crystal & symmetry & functional & result \\
\hline
Ta2NiGe & P-1 & r²SCAN & elastic constant (C44) 104 GPa; elastic constant (C55) 90.3 GPa; elastic constant (C66) 46.3 GPa; elastic constant (C14) -4.3 GPa; elastic constant (C15) 4.0 GPa; elastic constant (C16) -3.9 GPa \\
monoclinic C$_4$H$_8$CuF$_2$N$_2$O$_2$ & #14 & r2SCAN+rVV10 & elastic constant (C46) -3.6 GPa \\
rhombohedral SnIr$_2$RuSc$_4$ & #166 & r²SCAN & elastic constant (C11) 225 GPa; elastic constant (C12) 115 GPa; elastic constant (C13) 90.3 GPa; elastic constant (C33) 213 GPa; elastic constant (C44) 60.4 GPa; elastic constant (C14) -18.6 GPa \\
monoclinic NiSr$_2$As$_2$ & #12 & r²SCAN & elastic constant (C44) 30.5 GPa; elastic constant (C55) 43.4 GPa; elastic constant (C66) 27.9 GPa; elastic constant (C15) -6.9 GPa; elastic constant (C25) 2.0 GPa; elastic constant (C35) -4.4 GPa \\